Sr3MgPdO6 (space group R-3c), at 300 K by r²SCAN => cubic anharmonic force as a percentage of the harmonic force at classical thermal displacements 14, Γ_4ph as a percentage of Γ_total for heat-carrying phonons 5, percentage contribution of tunneling to thermal conductivity 9
EuCo2Al9 (space group P6/mmm), (10-10) slab, top layer half a plane of EuAl, then 2 Al by r²SCAN => on-site magnetic moment μ of the outermost Eu atoms 6.89 Bohr magnetons
kyawthuite (BiSbO4) by r2SCAN shifted to the HSE06 gap => RI (long-wavelength limit) 2.19, high-frequency dielectric constant 4.78, refractive index at 589 nm 2.26, long-wavelength refractive-index anisotropy 0.076, birefringence at a wavelength of 589 nm 0.090, V_d 23
Ca2ZnSn3 (space group P6_3/mmc) by r²SCAN => Ca 3d PDOS at E_F (states/eV/Ca atom) 0.12, Zn 3d PDOS at E_F (states/eV/Zn atom) 0.001, Sn 5s PDOS at E_F (states/eV/Sn atom) 0.017, Sn 5p PDOS at E_F (states/eV/Sn atom) 0.052
HfZr2Se6 (space group P-3m1) by HSE06 with spin–orbit coupling => carrier concentration n = p in the undoped material at 600 K 3.7e+16 cm⁻³, carrier concentration n = p in the undoped material at 900 K 1e+18 cm⁻³
La2Mn3CuGe4 (space group P-4m2) by r²SCAN => E_form -0.62 eV/atom
Cu3Au-type HfIr3(100) deposited on cubic ZrIr3(100), coincidence cell 2 by r2SCAN+rVV10 => interfacial work of separation 7.19 J/m2, closest atomic contact across the interface 2.77 Å, work function difference (film minus the substrate) -0.279 eV
TiRh2Al (space group P4/mmm) by HSEsol => lowest zone-center optical phonon frequency (negative if imaginary) 141.4 cm^-1
Ba2UPuS6 (space group P2_1/c) by r2SCAN+rVV10 => atomic volume 27.8 Å³ per atom
Ca2Pd2Au (space group C2/c) by r²SCAN => real part of the relative permittivity at 633 nm -4.0, absorptive part ε_2 of the complex permittivity for 633 nm light 14
CsCuCdS2 (space group Cmme) by r2SCAN+rVV10 => sulfur 3p occupation number per atom 5.2, S 3p-band center vs. VBM (occupied states) -2.45 eV
Er15Ga2Si14 (space group Immm) by r2SCAN+rVV10 => crystallographic density D_x 7.90 g/cc, energy relative to competing phases 9 meV atom⁻¹, D(E_F) 0.45 per eV per atom
VRh2Ir (space group Ama2) by r²SCAN => absorptive part ε_2 of the interband dielectric function averaged from 800 to 2500 nm 48
NbPt12Sn3 (space group P4/mmm) by r²SCAN => Nb 4d PDOS at E_F (states/eV/Nb atom) 1.18, Pt 5d PDOS at E_F (states/eV/Pt atom) 0.21, Sn 5s PDOS at E_F (states/eV/Sn atom) 0.008, Sn 5p PDOS at E_F (states/eV/Sn atom) 0.23
AgAsSeO6 (space group P312) by r²SCAN => average Ag vibrational frequency ω_av 79 cm^-1, average As vibrational frequency ω_av 307 cm^-1, average Se vibrational frequency ω_av 322 cm^-1, average O vibrational frequency ω_av 493 cm^-1
YbIrIn5 (space group P4/mmm) by r²SCAN => λ_ep 0.25, partial λ of the lowest three phonon branches relative to λ_tot 36 %, superconducting critical temperature T_c 0.00 K, superconducting Tc from anisotropic theory 0.00 K, γ (with electron-phonon mass enhancement) 7.9 mJ/(K² mol of formula units), DOS at E_F summed over both spin channels 0.38 per eV per atom
Ni3C (space group R-3c), [11-20] axis strained uniaxially by +1% by GGA-PBEsol => DOS near E_F (about ±0.2 eV) 0.653 states/eV per atom, strain energy 0.477 meV atom⁻¹, σ (uniaxial, tension positive) 1.648 GPa
ErAlSi2 (space group P-3m1) by HSE => DOS near E_F (about ±0.2 eV) 0.265 states/eV per atom, spin polarization ratio near the Fermi energy -4.90 %, maximum local spin moment 3.022 Bohr magnetons
Mg3Te2Se (space group Cc), interstitial H, in the growth that favours it most by r2SCAN+rVV10 with HSE06 band edges => E_form (E_F at midgap) 1.85 eV
Y2CuGa (space group Fm-3m) by MS-PBEl => E_form -0.46 eV/atom
orthorhombic PdS2, holes by r2SCAN with spin–orbit coupling (remark: The undoped crystal's own electrons and holes change the coefficient by 10 μV/K or more up to 10¹⁹ per cm³ at 300 K, up to 10²⁰ at 600 K and up to 10²⁰ at 900 K, and the second set's often at heavier doping and lower temperature too. Those values, of which some even have their sign reversed, hang on the gap, and on giving electrons and holes the same relaxation time. r2SCAN usually makes a gap too narrow. HSE06 gives these bands a gap of 0.86 eV) => highest power factor normalised by the relaxation time at 900 K with a Seebeck coefficient of magnitude no less than 100 microvolts per K 21 ×10¹⁰ W/(m K² s)
Ba3CuTi2O8 (space group C2/m) by r2SCAN shifted to the HSE06 gap => principal refractive index at 589 nm (axis close to the bc-plane normal) 1.88, real part of the refractive index at 589 nm with the electric field 3° off the b axis 1.89, n (E ∥ c, λ = 589 nm) 1.96
TiAl5 (space group Cmmm), (010) slab, film 12.5 angstroms in thickness by EAM (force field) => surface energy 0.72 J/m2
CuSO4·3H2O (space group Cc) by r²SCAN => E_form -1.14 eV/atom [experiment: formation enthalpy -1684.3 kJ/mol for CuSO4(H2O)3, or -1.1638 eV/atom (bonattite, 298.15 K)]
chalcopyrite AgGaS2, electrons by r2SCAN with spin–orbit coupling => S at carrier concentration 1e+18 cm⁻³ and T = 600 K -369 μV/K, S at carrier concentration 1e+19 cm⁻³ and T = 600 K -183 μV/K, S at carrier concentration 1e+20 cm⁻³ and T = 600 K -59 μV/K
naumannite (Ag2Se) by r²SCAN => B/G ratio 4.73, longitudinal speed of sound 3.22 km s⁻¹, transverse elastic wave velocity v_t 1.31 km s⁻¹, average elastic wave velocity v_m 1.48 km s⁻¹, Debye temperature θ_D 162 K, glass limit of κ_lat 0.44 W/mK [experiment: Debye temperature 141 K (298 K)]
Ti2FeNiSb2 (space group R3m) by r2SCAN with spin–orbit coupling (remark: The undoped crystal's own electrons and holes change the coefficient by 10 μV/K or more up to 10¹⁹ per cm³ at 900 K, and the second set's often at heavier doping and lower temperature too. Those values hang on the gap, and on giving electrons and holes the same relaxation time. HSE06 gives these bands a gap of 1.50 eV) => Seebeck coefficient at zero doping and 600 K with 1/τ(E) ∝ DOS(E) 715 μV/K, Seebeck coefficient at zero doping and 900 K with 1/τ(E) ∝ DOS(E) 429 μV/K
NaAlO2 (space group P4_12_12) by r²SCAN => electron effective mass m_n* (density of states) 0.44 m_e, conduction band effective density of states N_c at room temperature 7.4e+18 cm⁻³, energy difference between the first and second conduction bands 3.15 eV, hole mass 3.4 m_e, hole density-of-states effective mass 3.0 m_e, valence band effective density of states N_v at room temperature 1.3e+20 cm⁻³
Sn4SbTeSe2 (space group P2/m) by r2SCAN+rVV10 => average volume of tin atoms by Bader partitioning 24.3 Å³, average volume of antimony atoms by Bader partitioning 33.3 Å³, average volume of tellurium atoms by Bader partitioning 35.3 Å³, average volume of selenium atoms by Bader partitioning 29.6 Å³
Mg2SiO4 (space group P-3m1), nitrogen at the oxygen position (N_O), 2d site at (1/3, 2/3, 0.73) by r2SCAN with HSE06 band edges => zero-phonon energy for electron capture at a centre of charge 0 3.89 eV
MgAlCrO4 spinel (space group Imma), temperature: 300, mass of: Cr, mass: 27.0 by Boltzmann equation in r2SCAN, with Cr's mass set to 27 => mean relative phonon linewidth at room temperature (BTE, r2SCAN, one element's mass changed) 0.54 %, coherence fraction κ_C/(κ_P + κ_C) at room temperature from r2SCAN BTE calculations with one element's mass modified 1.25 %, 4-phonon to total scattering rate ratio τ_4ph⁻¹/τ_tot⁻¹ for heat-carrying modes with one element's mass rescaled (phonon BTE, r2SCAN, 300 K) 2.5 %, mean free path Λ_50 at which the normalized cumulative κ_lat reaches 0.5 (r²SCAN BTE, one element's mass modified, T = 300 K) 111.7 nm
CaCoO3 (space group P-1) by r2SCAN+U => elastic constant C44 36.2 GPa, elastic constant C55 55.4 GPa, elastic constant C66 24.0 GPa, elastic constant C14 -4.7 GPa, elastic constant C15 35.8 GPa, elastic constant C16 1.3 GPa